Simulation summary

According to DFT (PBEsol), Ag2Sb2TeSe (space group Pmc21) (periodic 1/1 multilayer) has a formation enthalpy of -0.01 eV per atom. At the r²SCAN+rVV10 level, Fr2AgBiCl6 (space group Fm-3m) shows a formation enthalpy of -1.63 eV per atom. According to DFT-LDA, ScZnAg2 (space group P4mm) has a formation enthalpy of -0.21 eV per atom. According to vdW-DF-cx, Ba4Ru3O10 (space group Cmce) has a formation enthalpy of -2.08 eV per atom.